Crystal & Space group & System & Theory & Allen-Dynes logarithmic average frequency ω_ln (r2SCAN, any SOC correction included) [meV] & Product λ⟨ω²⟩ of EPC constant and mean square phonon frequency in r2SCAN, with any SOC correction [meV²] \\
\hline
Ti2NbO & Cmmm & spin-orbit: if heavy & r2SCAN meta-GGA & 25.3 & 244 \\